{"compound": "Al5As2Sb3", "space_group": "I-4m2", "system": "(001) plane strained biaxially by +1%", "method": "DFT (PBEsol)", "lowest optical phonon at the zone centre (negative if imaginary) [cm⁻¹]": 53.58, "mean lattice thermal conductivity at 300 K [W/(m K)]": 26.00, "lattice thermal conductivity across the c axis at 300 K [W/(m K)]": 29.96, "mean lattice thermal conductivity at 300 K with a single isotope of each element [W/(m K)]": 26.37}
{"compound": "MgHg3SeTe2S", "space_group": "Pm", "system": "cell parameters taken from MgCd3SeTe2S", "method": "r2SCAN meta-GGA", "lowest optical phonon at the zone centre (negative if imaginary) [cm⁻¹]": 14.00}
{"compound": "Au3AgCu2", "space_group": "P4/mmm", "method": "PET-OMAD-S (machine-learned potential)", "lowest optical phonon at the zone centre (negative if imaginary) [cm⁻¹]": 49.96}
{"compound": "WAlN2", "space_group": "P3m1", "method": "HSE06 hybrid DFT", "lowest optical phonon at the zone centre (negative if imaginary) [cm⁻¹]": 177.1}
{"compound": "MgPbZnSe3", "space_group": "P3m1", "method": "r2SCAN meta-GGA", "lowest optical phonon at the zone centre (negative if imaginary) [cm⁻¹]": 13.32}
{"compound": "ZrRuIrSi2", "space_group": "I-4m2", "method": "HSE06 hybrid DFT", "lowest optical phonon at the zone centre (negative if imaginary) [cm⁻¹]": 95.20}
{"compound": "LuGaO3", "space_group": "Imma", "method": "DFT (PBEsol)", "lowest optical phonon at the zone centre (negative if imaginary) [cm⁻¹]": -106.4, "mean electronic relative permittivity": 4.584, "long-wavelength refractive index (mean over directions)": 2.141}
{"compound": "Cs3InF6", "space_group": "I4/mmm", "method": "SevenNet-l3i5+D3(BJ) (machine-learned potential)", "lowest optical phonon at the zone centre (negative if imaginary) [cm⁻¹]": -115.1}